Simulation summary

potassium barium cadmium selenide K2BaCd2Se4 [C2/m, No. 12]
functional: GGA-PBEsol
density: 4.367 g/cm3
average nearest-neighbor distance ⟨dNN⟩: 2.863 Å
unit-cell parameter a: 17.07 Å
unit cell dimension b: 4.371 Å
lattice constant c: 8.526 Å
cell angle beta (conventional cell): 115.3 °

lithium strontium phosphide LiSrP [P6_3/mmc, No. 194]
functional: HSE06 hybrid DFT
density: 3.148 g/cm3
average nearest-neighbor distance ⟨dNN⟩: 2.753 Å
unit-cell parameter a: 4.361 Å
lattice constant c: 8.039 Å
mean distance between the phosphorus site and the 3 closest atoms: 2.518 Å

amorphous Co62Zr17Fe14Ni7
functional: r2SCAN meta-GGA
remark: a learned potential made the glass
density: 8.22 g/cm3

titanium gallium carbide Ti3GaC [Cmcm, No. 63]
functional: r2SCAN meta-GGA
density: 5.33 g/cm3
ΔE vs. competing phases: -41 meV atom⁻¹
atomization energy per atom: 5.66 eV atom⁻¹
density of states at the Fermi level: 0.63 per eV per atom

In13P11S3 [P3, No. 143]
functional: r2SCAN+rVV10
density: 4.59 g/cm3
ΔE vs. competing phases: 26 meV atom⁻¹
atomization energy per atom: 3.47 eV atom⁻¹

SrPd6Sn4 intermetallic [P-6m2, No. 187]
functional: r2SCAN+rVV10
density: 9.37 g/cm3
ΔE vs. competing phases: 10 meV atom⁻¹
atomization energy per atom: 4.50 eV atom⁻¹
density of states at the Fermi level: 0.34 per eV per atom

Ti2VMoTe5 [P-1]
functional: r2SCAN+rVV10
density: 6.81 g/cm3
ΔE vs. competing phases: 136 meV atom⁻¹
atomization energy per atom: 4.26 eV atom⁻¹
density of states at the Fermi level: 0.21 per eV per atom

ScNiP [Pnma]
functional: r2SCAN meta-GGA
density: 5.39 g/cm3
ΔE vs. competing phases: -68 meV atom⁻¹
atomization energy per atom: 5.30 eV atom⁻¹
density of states at the Fermi level: 0.05 per eV per atom